Calculations on layered MnLi2O3 (C2/m, monoclinic) with r²SCAN+U yield an O2 release energy of 5.73 eV per molecule and a first-stage gravimetric O2 release capacity of 6.8 %.